formula, space group, system, method, result
tetragonal manganese tin selenide MnSn4Se5, "I4, tetragonal", -, r2SCAN+rVV10, mean spins with what they induce (Mn) 5 μB
trigonal strontium cadmium bromide Sr2CdBr6, "P-31m, trigonal", under 1.5 GPa pressure, r2SCAN+D3(BJ), lowest optical phonon at the zone centre (negative if imaginary) -28.92 cm⁻¹